Formula, Space group, System, Functional, Result
MgAlGaSe₄, P222, (1+1) SL, HSEsol, computed band gap 2.3 eV
LiBiO₂(OH)₂, P2₁/c, -, r2SCAN+rVV10, computed band gap 1.3 eV
indium niobate (InNbO₄), Cmcm, -, r2SCAN meta-GGA, electron occupation of the 5s subshell per indium atom 0.5; normalized first moment of the occupied In 5s projected density of states about the VBM -4.95 eV; electron occupation of the 5p subshell per indium atom 0.7; normalized first moment of the occupied In 5p projected density of states about the VBM -3.27 eV; electron occupation of the 4d subshell per niobium atom 2.6; normalized first moment of the occupied Nb 4d projected density of states about the VBM -2.93 eV
BaNiSi₂, Pmmn, -, r2SCAN meta-GGA, electron occupation of the 5p subshell per barium atom 5.9; centre of gravity of the occupied Ba 5p states with respect to the Fermi energy -13.64 eV; electron occupation of the 3d subshell per nickel atom 8.9; centre of gravity of the occupied Ni 3d states with respect to the Fermi energy -2.45 eV; electron occupation of the 3p subshell per silicon atom 3.2; centre of gravity of the occupied Si 3p states with respect to the Fermi energy -3.52 eV